Simulation summary

r²SCAN+rVV10 run on P63/mmc V2AlC(10-10) on F-43m ScPdSb(110) finished: shortest interatomic distance across the interface = 2.40 Å, dipole-induced potential shift at the interface = 0.31 eV
r²SCAN+rVV10 run on Fm-3m ThN(100) on C2/m Al2O3(100) finished: shortest interatomic distance across the interface = 1.96 Å, dipole-induced potential shift at the interface = 0.11 eV
r²SCAN+rVV10 run on In(001)/HfO2(010) [Pbca] stack finished: shortest interatomic distance across the interface = 2.25 Å, dipole-induced potential shift at the interface = -0.16 eV
r²SCAN+rVV10 run on Cu3TaSe4(110)/Ba3V2O8(01-12) stack finished: shortest interatomic distance across the interface = 1.97 Å